Co₃Al₂Ge₂ in Immm, no. 71 by PBEsol+DMFT => electronic specific heat coefficient Cel/T 7.700 mJ/(mol K²)
TaNiGe in P4/nmm by PBEsol+DMFT => electronic specific heat coefficient Cel/T 6.303 mJ/(mol K²)